DFT results

With DFT (PBE), we obtain for ferroelectric lithium niobate a volume of the conventional unit cell (hexagonal axes, 30 atoms) of 326.9 Å³ and a volume per atom of 10.90 Å³.

Calculations on Sr3Al2O5F2 (I4/mmm, #139) with hybrid DFT (HSE06) yield a unit-cell volume (24 atoms) of 298.1 Å³.

With r²SCAN+rVV10, we obtain for La4NiBi3S (R3m) a cell volume (hexagonal axes) of 810.5 Å³ and a number of formula units Z of 3.

Calculations on strontium thioaluminate (I422, #97) with DFT (LDA) yield a unit cell volume (14 atoms) of 306.2 Å³.

With r²SCAN+U, we obtain for Na2NiCrF7 (Imma) a conventional cell volume (Z = 4) of 541.2 Å³.

With DFT (r2SCAN), we obtain for Nb3Cd (C2/m, #12) a unit cell volume of 297.8 Å³ and a number of atoms in the cell of 16.

Calculations on PbZnTe2 (P3m1, #156) with rev-vdW-DF2 yield a volume of the unit cell (4 atoms) of 145.0 Å³ and a volume per atom of 36.26 Å³.

Calculations on ZrMoP (P-62m, #189) with rMS-RPBEl yield a volume of the conventional unit cell of 143.4 Å³ and a number of formula units Z of 3.